Computed values

Calculations on LaMgB5O10 in P21/c, monoclinic with DFT-r2SCAN yield an energy spacing of the two uppermost valence bands of 0.00 eV.
With r2SCAN+rVV10, we obtain for PbAuCl3 in P21/c, monoclinic an E_hull of 46 meV atom⁻¹, a cohesive energy (E_coh) of 3.13 eV atom⁻¹, a D_calc of 6.68 g/cc and a SOC-corrected formation energy of -0.887 eV atom⁻¹.
With DFT-r2SCAN, we obtain for pseudowollastonite-type BaGeO3 in C2/c, monoclinic a √⟨u²⟩ per Cartesian component for Ba at 0 K of 0.038 Å, a √⟨u²⟩ per Cartesian component for Ge at 0 K of 0.038 Å and a √⟨u²⟩ per Cartesian component for O at 0 K of 0.063 Å.
With DD-r2SCANH with spin-orbit coupling, we obtain for Na2ZrTe3 in C2/m, monoclinic a calculated VBM–CBM gap of 1.3 eV.
With HSE06 + spin-orbit coupling, we obtain for p-type carriers in Ba4Nb2O9 in P63/m, hexagonal (remark: The holes are so heavy that they may hop rather than move in bands, which the calculation assumes) a highest power factor normalised by the relaxation time at room temperature of 11 ×10¹⁰ W/(m K² s), a highest power factor normalised by the relaxation time at 600 K of 13 ×10¹⁰ W/(m K² s) and a highest power factor normalised by the relaxation time at 900 K of 13 ×10¹⁰ W/(m K² s).
With DFT-PBEsol, we obtain for Na2SrGeS4 in R3c, rhombohedral a ΔE_f of -1.2 eV atom⁻¹.
With r2SCAN+rVV10, we obtain for Sn3GeS6 in P21/m, monoclinic a m_e* (DOS) of 2.1 m₀, a N_C (300 K) of 7.9e+19 cm⁻³, an energy offset of the second conduction band from the first of 0.00 eV, a m_h* of 2.3 m₀, a density-of-states mass m_d* for holes of 3.7 m₀ and an effective density of states in the valence band at room temperature of 1.8e+20 cm⁻³.
With r2SCAN+U, we obtain for MnFeTi(PO4)3 in R3c (at 300 K) a κ_L along a in a single 100 nm grain of 2.2 W/(m·K), an intragrain lattice thermal conductivity along b for a grain size of 100 nm of 2.2 W/(m·K) and an intragranular κ_lat along the c axis (grain size 100 nm) of 1.9 W/(m·K).
Calculations on BiCrTeO6 in P-31c, trigonal (calculated at 600 K) with r2SCAN+U yield a phonon frequency below which 50% of the heat is carried for a grain size of 100 nm of 89 cm⁻¹ and a phonon frequency below which 90% of the heat is carried for a grain size of 100 nm of 364 cm⁻¹.
Calculations on MgSn2HgTe4 in P2/m, monoclinic with DFT-r2SCAN yield a ΔE_f of -0.4 eV atom⁻¹.
Calculations on PdS6Br2 in P-1 (+1% uniaxial strain along [001]) with DFT (LDA) yield a calculated VBM–CBM gap of 0.8 eV.
With r2SCAN+rVV10, we obtain for SnAsTe3 in P21/m a K_0 of 29 GPa.
With DD-RSH-CAM, we obtain for O vacancy in In3GaO6 in R-3 (site 18f at 0.02 0.2 0.4) (remark: further charges may be stable) a (2+/1+) CTL above the VBM of 3.62 eV, a (2+/1+) CTL below the CBM of 0.48 eV, a (1+/0) CTL above the VBM of 3.70 eV and a (1+/0) CTL below the CBM of 0.39 eV.
Calculations on RbBaCl3 in R-3, rhombohedral (constrained to the RbPbCl3 lattice) with DFT-HSE06 yield a conduction-band effective mass of 0.46 m₀.
Calculations on the Co2Pt(0 1 1) surface in Immm, orthorhombic with DFT-r2SCAN yield a work function of 4.3 eV.
Calculations on electrons in the conduction band of YMgInS4 in Imma, orthorhombic with HSE06 + spin-orbit coupling yield an absolute Seebeck coefficient S(T = 300 K) at doping level N = 1e+18 cm⁻³ of -298 μV/K, an absolute Seebeck coefficient S(T = 300 K) at doping level N = 1e+19 cm⁻³ of -125 μV/K and an absolute Seebeck coefficient S(T = 300 K) at doping level N = 1e+20 cm⁻³ of -34 μV/K.
With r2SCAN+rVV10, we obtain for BaRhBiSb in Cmcm, orthorhombic an optical absorption per unit volume of a small spherical particle in water between 400 and 700 nm of 21 μm²/μm³ and an optical absorption per unit volume of a small spherical particle in water between 700 and 1350 nm of 8.3 μm²/μm³.
Calculations on a (11-20)-oriented film of HfZrBiSb (approximately 10 Å thick) with DFT-HSE06 yield a calculated VBM–CBM gap of 0.0 eV.
Calculations on LaRhZn2 in Pmmn, orthorhombic with DFT-r2SCAN yield an average net Bader charge per La atom of 1.32 e, an average net Bader charge per Rh atom of -1.22 e and an average net Bader charge per Zn atom of -0.05 e.
Calculations on CoPt2IrTe6 in Pmn21, orthorhombic with r2SCAN+rVV10 yield a ΔE_f of -0.3 eV atom⁻¹.
Calculations on AlGe2AsO8 in Immm, orthorhombic with r2SCAN+rVV10 yield a ΔE_f of -2.1 eV atom⁻¹.
Calculations on Ga4As3N in P-43m, cubic with r2SCAN+rVV10 yield a net magnetic moment μ of 0.0 Bohr magnetons per atom.
Calculations on Ca2ZrPt3Ge4 in P-4m2, tetragonal with DFT-r2SCAN yield a ΔE_f of -0.8 eV atom⁻¹.
Calculations on antisite silver on the magnesium sublattice in AgMg2InSe4 in I-42m, tetragonal (optimal growth conditions for forming the defect) with r2SCAN+rVV10 with HSE06 band edges yield a formation energy at the VBM for charge state 0 of 0.66 eV and a formation energy at the VBM for charge state -1 of 1.60 eV.
With DFT-r2SCAN, we obtain for FePdPtAu in P4mm a local magnetic moment on Fe of 3.43 Bohr magnetons, a local magnetic moment on Pd of 0.29 Bohr magnetons and a local magnetic moment on Pt of 0.36 Bohr magnetons.
With r2SCAN+rVV10 with HSE06 band edges, we obtain for Fd-3m Si(110) on I-42d ZnGeP2(110) a valence-band offset (Si minus ZnGeP2) of 0.300 eV and a conduction-band offset (Si minus ZnGeP2) of -0.452 eV.
Calculations on Y3NbO7 in C2221, orthorhombic with DFT-PBEsol yield a cell volume per atom of 13 A^3/atom.
With DFT-r2SCAN, we obtain for BaTa2V2O11 in R-3m (remark: has imaginary modes; without LO-TO splitting) a maximum zone-center phonon frequency (no LO-TO splitting) of 1050 cm⁻¹.
Calculations on ErOs2Si2 in I4/mmm with DFT-r2SCAN yield an average net Bader charge per Er atom of 1.74 e, an average net Bader charge per Os atom of -1.58 e and an average net Bader charge per Si atom of 0.71 e.
With r2SCAN+rVV10, we obtain for RbSnGeTe3 in Cmcm, orthorhombic a g(E_F) of 0.17 per eV per atom.
Calculations on SrAg2Zn2 in P4/nmm, tetragonal with DFT-r2SCAN yield an unscreened free-carrier plasma energy ħω_p of 5.61 eV, a minimum principal-axis bare plasma energy ħω_p,min of 4.67 eV, an energy of the lowest-lying plasmon of 8.78 eV, a −Re(ε)/Im(ε) at a wavelength of 633 nm of 1.5, a total solar absorptance of an opaque surface of 21 % and a daylight transmission at 10 nm thickness of 34 %.
With r2SCAN+U, we obtain for WP3O9 in Cc, monoclinic a spontaneous electric polarisation (P_s) of 0.0 μC/cm2, a ferroelectric switching barrier (upper bound) of 4.0 meV atom⁻¹, a polar well depth ΔE per atom (upper bound) of 4.0 meV atom⁻¹ and an excess energy of the non-polar reference phase over the polar crystal of 4.0 meV atom⁻¹.